{"compound": "Ba3SSe2", "space_group": "P-3m1", "method": "WC", "cell volume (6 atoms) [Å³]": 205.4}
{"compound": "ordered LaLiSi0.25Ge0.75", "space_group": "C2", "method": "HSE06", "cell volume (24 atoms) [Å³]": 569.2, "volume per atom [Å³]": 23.72}
{"compound": "MoN4SrZn2", "space_group": "Ama2", "method": "r2SCAN", "cell volume (Z = 4) [Å³]": 454.4}
{"compound": "BaIrIn4", "space_group": "Pmma", "method": "r2SCAN", "cell volume [Å³]": 307.6, "number of atoms in the cell": 12}
{"compound": "MoO4Ta", "space_group": "Cmmm", "method": "r2SCAN+U", "cell volume (12 atoms) [Å³]": 143.9}
{"compound": "Al2AsGaSb2", "space_group": "Imm2", "method": "r2SCAN", "cell volume [Å³]": 325.0, "number of atoms in the cell": 12}
{"compound": "Ba2MgSr", "space_group": "P4mm", "method": "PBEsol", "cell volume (Z = 1) [Å³]": 189.6}
{"compound": "proustite Ag3AsS3", "method": "PBE", "cell volume (hexagonal axes, Z = 6) [Å³]": 959.7}